DFT results

According to HSE06, Cs2HfF6 (Fm-3m) has a calculated lowest direct bandgap of 9.566 eV.